With r2SCAN, we obtain for spinel sodium wolframate a cell volume V (56 atoms) of 750.8 Å³.

Calculations on Ba2Ag2SeTeBr2 (P4mm) with PET-MAD-S 1.6+D3(BJ) (machine-learned potential) yield a cell volume V (Z = 1) of 232.1 Å³.

Calculations on FeCu2Ga4 (I4/mmm) with MACE-MPA-0 (machine-learned potential) yield a cell volume V of 202.8 Å³, a number of formula units Z of 2 and a volume per atom of 14.49 Å³.

Calculations on In4Ga2N3As3 (P3m1) with PET-OMAD-S (machine-learned potential) yield a cell volume V (12 atoms) of 235.8 Å³.

With HSE06, we obtain for MgHg8Cd7O16 (C2/m) a cell volume V of 1037 Å³, a number of formula units Z of 2 and a volume per atom of 16.21 Å³.

Calculations on AuGa (Pnma) with PBEsol yield a cell volume V (8 atoms) of 138.6 Å³.

With MACE-MPA-0 (machine-learned potential), we obtain for PtIrSi (P4/nmm) a cell volume V of 89.59 Å³ and a number of formula units Z of 2.

Calculations on Ru2Al3 (I4/mmm) with PBE yield a cell volume V (10 atoms) of 139.1 Å³.

With r²SCAN+rVV10, we obtain for Ra2P2S6 (R-3m) a cell volume V (hexagonal axes, Z = 3) of 771.9 Å³.

With PBEsol+D3, we obtain for In2SeS (R3m) a cell volume V (hexagonal axes) of 324.2 Å³, a number of formula units Z of 3 and a volume per atom of 27.02 Å³.

With MACE-MPA-0 (machine-learned potential), we obtain for InNa7O4 (Cmmm) a cell volume V of 436.4 Å³ and a number of formula units Z of 2.

Calculations on Gd2MnC2Br (Amm2) with PBE yield a cell volume V of 222.0 Å³ and a number of atoms in the cell of 12.